| Compound | Symmetry | Case | Theory | Result |
|---|---|---|---|---|
| hafnium titanium sulfide (HfTi2S6) | P-31m | for T = 300 K | r2SCAN+rVV10 | frequency below which heat is carried (50%) 36 cm-1; frequency below which heat is carried (90%) 91 cm-1 |
| Mg6PtIn2 | P-62m | - | r2SCAN | field gradient Vzz (In) 13.1 ×10²¹ V/m²; field gradient's asymmetry (In) 0.00; quadrupole coupling size (In) 244 MHz; highest NQR line (In) 40.6 MHz |